Computed values

Within HSE06, Li₆Ba₄TaNbN₈ (space group C2) is found to have a unit-cell volume of 610.1 Å³ and a number of formula units Z of 2.
Within r2SCAN, Ba₂IrPtGa₂ (space group P2₁) is found to have a unit-cell volume (Z = 2) of 320.2 Å³.
Fe₄Co₄SiGe₃ (space group Cm) was studied in PET-OMat-S (machine-learned potential), where its unit-cell volume equals 559.9 Å³ and its number of formula units Z equals 4.
Within GFN1-xTB (tight binding), SnGe₄Si (space group Imm2) is found to have a unit-cell volume (Z = 2) of 302.2 Å³ and a volume per atom of 25.18 Å³.